Y3Pt3Ga8 (C2/m, no. 12) was studied in r2SCAN meta-GGA, where its real part ε_1 of the complex permittivity for 633 nm light equals -1.5 and its ε_2 at 633 nm equals 25. PdRh2S4 (Fd-3m, no. 227) was studied in r2SCAN meta-GGA, where its real part ε_1 of the complex permittivity for 633 nm light equals 9.4 and its ε_2 at 633 nm equals 17.